Calculated properties

Calculations on the HfSn–3C-SiC(110) interface with r²SCAN yield an interface energy of 1.39 J/m².

With r²SCAN, we obtain for Lu3Si5 on GaSb(110) an interface energy of -0.30 J/m².

With r²SCAN, we obtain for the Zr$_3$Ir–InAlP$_2$(110) interface an interface energy of -0.45 J/m².

Calculations on the Pt$_2$Si–SiGe(110) interface with r²SCAN yield an interface energy of 0.47 J/m².